DFT results

1. rhombohedral Al4GaB6 in R-3m, spin-orbit: if heavy: r2SCAN with the coupling to phonons linear specific heat coefficient γ_el (r2SCAN, incl. any SOC correction) 8.28 mJ/(mol K²)
2. WRu7 in P-6m2: Eliashberg theory (on r2SCAN's linear response, with PBEsol's spin-orbit correction) linear specific heat coefficient γ_el (r2SCAN, incl. any SOC correction) 23.56 mJ/(mol K²), superconducting transition temperature from anisotropic Eliashberg theory in r2SCAN, including any correction for spin-orbit coupling 1.8 K, electron-phonon coupling constant λ 0.50, T_c from the isotropic Eliashberg equations using r2SCAN with any SOC correction applied 1.7 K, relative width of the superconducting gap distribution on the Fermi surface in r2SCAN, with any spin-orbit coupling correction 46 %, intrinsic London penetration depth from r²SCAN, with any correction for spin-orbit coupling 42 nm
3. tetragonal Al2Re2ThB in P4/mmm: Eliashberg theory (on r2SCAN's linear response, with PBEsol's spin-orbit correction) linear specific heat coefficient γ_el (r2SCAN, incl. any SOC correction) 10.18 mJ/(mol K²), superconducting transition temperature from anisotropic Eliashberg theory in r2SCAN, including any correction for spin-orbit coupling 0.0 K, electron-phonon coupling constant λ 0.38, isotropic Eliashberg T_c 0.0 K, λ⟨ω²⟩ (r2SCAN, with any SOC correction) 286 meV², α²F-weighted log-average phonon energy from r2SCAN, including any correction for SOC 15.4 meV
4. tetragonal Nb12Zr2N in P4mm, spin-orbit: if heavy: r2SCAN with the coupling to phonons linear specific heat coefficient γ_el (r2SCAN, incl. any SOC correction) 101.24 mJ/(mol K²)
5. orthorhombic TiSc2N3 in Immm: r2SCAN with the coupling to phonons linear specific heat coefficient γ_el (r2SCAN, incl. any SOC correction) 4.79 mJ/(mol K²)
6. tetragonal V2NbSi in P42/mmc, spin-orbit: if heavy: r2SCAN with the coupling to phonons linear specific heat coefficient γ_el (r2SCAN, incl. any SOC correction) 22.39 mJ/(mol K²)
7. rhombohedral NbTi4C3N2 in R3m, spin-orbit: if heavy: r2SCAN with the coupling to phonons linear specific heat coefficient γ_el (r2SCAN, incl. any SOC correction) 12.96 mJ/(mol K²)
8. trigonal Tc7MoZr3Y in P3m1, spin-orbit: if heavy: r2SCAN with the coupling to phonons linear specific heat coefficient γ_el (r2SCAN, incl. any SOC correction) 64.82 mJ/(mol K²)